Ag2Au6Ge (Cmmm) by r²SCAN → energy above hull 87 meV/atom, cohesive energy 3.32 eV/atom, states at Fermi level 0.31 per eV per atom, unenhanced Sommerfeld coefficient 6.57 mJ/(mol K²), density 15.16 g/cm³, formation energy with spin-orbit coupling 0.036 eV/atom